According to HSE06, GaO6Sc3 (space group R-3, No. 148) has a calculated direct gap E_g^dir of 6.37 eV.
According to r²SCAN+rVV10 with HSE06 band edges, the point defect Mg_Bi in BiI3 (space group P-31m, No. 162) (in equilibrium with the host's decomposition products) (remark: further charges may be stable) has a formation energy with the Fermi level at midgap of 0.57 eV.
At the r2SCAN level, Sr2N2F (space group C2/c) shows a C44 of 30.8 GPa, a C55 of 34.1 GPa, a C66 of 24.3 GPa, a C15 of 3.8 GPa, a C25 of 1.4 GPa and a C35 of 12.3 GPa.
At the HSE06 level, AlP (100)/GaP (100), fit 2 (remark: this method missed its lab check) shows a conduction band offset of the film with respect to the substrate of -0.56 eV.
At the r2SCAN level, NaUPd6 (space group P4/mmm) shows an electric field gradient (EFG) V_zz at sodium nuclei of 0.16 ×10²¹ V/m², a sodium electric field gradient (EFG) asymmetry parameter of 0.06, an abs(C_Q) for Na of 0.410 MHz and a highest pure quadrupole resonance frequency of sodium of 0.205 MHz.
At the r²SCAN+rVV10 level, AsNa3Se3 (space group P2_13, No. 198) shows an energy above the convex hull of 0.0 meV atom⁻¹, a cohesive energy of 3.03 eV atom⁻¹ and a crystal density of 3.69 g/cm^3.
According to r2SCAN, Ba5CaMg6 (space group Immm, No. 71) has a PDOS(E_F) of barium 5d orbitals per eV per atom of Ba of 1.15 and a PDOS(E_F) of calcium 3d orbitals per eV per atom of Ca of 0.72.
At the r²SCAN+rVV10 level, a random alloy of Pb0.933Ag0.067Se (space group Fm-3m) shows a mixing energy of 16.3 meV atom⁻¹, a solid-solution interaction parameter W of 0.524 eV per shared site, a net spin magnetic moment per atom of 0.00 μ_B/atom, a crystal density of 8.22 g/cm^3 and a departure of the cell volume from Vegard's law (positive if larger) of -0.1 %.
According to r²SCAN-L, CoPd5 (space group Cmmm) (spins up-up-down) has a maximum atom-resolved spin moment of 2.164 μB.
According to WC, TaPd2Ga (space group P4/mmm) has a near-Fermi-level density of states (DOS, window half-width ≈ 0.2 eV) of 0.632 states/eV per atom and an avg. Fermi velocity v_F of 5.007 10⁵ m/s.
According to r2SCAN, ordered Mg0.5Zn0.5S (space group P3m1, No. 156) has a calculated direct gap E_g^dir of 3.05 eV.
According to r2SCAN, V3Fe (space group P4/mmm) has a ratio of absorption cross-section to particle volume for a small sphere suspended in water at wavelengths of 400 to 700 nm of 10 μm²/μm³ and a ratio of absorption cross-section to particle volume for a small sphere suspended in water at wavelengths of 700 to 1350 nm of 4.0 μm²/μm³.
At the PET-OMat-S (machine-learned potential) level, AuCl2Rb3 (space group I4/mmm, No. 139) shows a bulk modulus of 11 GPa.
At the r²SCAN+rVV10 level, Ba2NiP (space group Imm2, No. 44) shows a calculated VBM–CBM gap of 0.00 eV.
At the r2SCAN level, a (121) slab of FePt4 (space group I4/m, No. 87) (FePt4 termination above FePt4) shows a vacuum work function of 5.43 eV.
According to r²SCAN + SOC, AsNa3OS3 (space group Cmc2_1, No. 36) has an energy separation of the spin-split valence bands of 0.00 meV and a conduction-band spin splitting of 0.00 meV.
According to r²SCAN+rVV10, In2P4Sr3 (space group C2/c, No. 15) has a mean Bader atomic volume of strontium of 20.1 Å^3, a mean Bader atomic volume of indium of 20.7 Å^3 and a mean Bader atomic volume of phosphorus of 35.1 Å^3.
At the HSE06 level, F on O's site in Pb5Ti5O14 (space group P1) (site 1a at 0.42 0.78 0.89) (remark: further charges may be stable) shows a (+/0) donor level above the valence band of 0.97 eV and a (+/0) donor level below the conduction band of 0.41 eV.
At the r²SCAN+rVV10 level, the (010) surface of InSe (space group Pnnm) (ending in Se over In, from the bulk band edges) shows a surface ionisation energy of 6.14 eV.
At the r2SCAN level, Ni9P5Sr (space group P6_3/mmc, No. 194) shows an average QTAIM charge of Sr of 1.48 e, an average QTAIM charge of Ni of 0.07 e and an average QTAIM charge of P of -0.43 e.
According to r²SCAN+rVV10 with HSE06 band edges, the point defect Ni_Bi in tetradymite (Bi2STe2) (space group R-3m, No. 166) has a (+/0) donor level above the valence band of 0.01 eV, a (+/0) donor level below the conduction band of 0.77 eV, a (0/−) acceptor level above the valence band of 0.23 eV and a (0/−) acceptor level below the conduction band of 0.55 eV.
When CuO3Se (phase not stated) at ambient pressure is measured, the band gap is 3.9 eV. At the HSE03 level, CuO3Se (space group P-1, No. 2) (at 2 GPa) (remark: not the ground state) shows a calculated VBM–CBM gap of 2.73 eV.
According to HSE06, As3La2NiRh4 (space group P-4m2, No. 115) has a calculated VBM–CBM gap of 0.00 eV.
At the r2SCAN level, Pd5BiSb (space group P4/mmm) shows a ratio of absorption cross-section to particle volume for a small sphere suspended in water at wavelengths of 400 to 700 nm of 19 μm²/μm³ and a ratio of absorption cross-section to particle volume for a small sphere suspended in water at wavelengths of 700 to 1350 nm of 5.4 μm²/μm³.